Calculated properties

NbRuTe (R-3m); r2SCAN+rVV10; N(E_F) including spin-orbit coupling 0.61 per eV per atom
Ce₂C₃ (cerium sesquicarbide) (I4̄3d); DFT-r2SCAN; average net Bader charge per Ce atom 1.60 e; average net Bader charge per C atom -1.07 e
ordered Mg₀.₈Zn₀.₂O (C2/m), T = 300 K; DFT-r2SCAN; size of cubic forces relative to harmonic forces in per cent for classical thermal motion 14; percent of heat-carrying phonon scattering due to four-phonon processes 8; percentage contribution of tunneling to thermal conductivity 5
Ti₃Al(101̄0)/Sn(100) interface; r2SCAN+rVV10; work of separation 2.90 J/m^2; closest atomic contact across the interface 2.65 Å; ΔΦ (Ti₃Al relative to Sn) -0.51 eV
Y₂Pt₅Si₂ (P4/mmm); DFT-r2SCAN; K_0 168 GPa
Tl2MgSiS4 (I-42m); vdW-DF-C09; lowest Γ-point phonon frequency excluding acoustic modes (imaginary reported as negative) 29.65 cm-1
amorphous Al66Ta21Hf13 oxide; r2SCAN+rVV10 (remark: a learned potential made the glass); average Al Born effective charge Z* 3.00 e; average Hf Born effective charge Z* 4.70 e; average O Born effective charge Z* -2.08 e; average Ta Born effective charge Z* 5.30 e
TeSe (P1); r2SCAN+rVV10 and r2SCAN (remark: signs depend on the cell's orientation); piezoelectric constant e21 0.12 C/m2; piezoelectric constant e22 0.41 C/m2; piezoelectric constant e23 0.16 C/m2; piezoelectric constant e24 -0.08 C/m2; piezoelectric constant e25 0.04 C/m2; piezoelectric constant e26 0.62 C/m2